{"compound": "Cu1 Ho2 O5 Sr1", "space_group": "Pnma", "method": "r²SCAN", "a-axis hole effective mass [m0]": 8.5, "hole effective mass along b [m0]": 14, "c-axis hole mass mh,c [m0]": 41}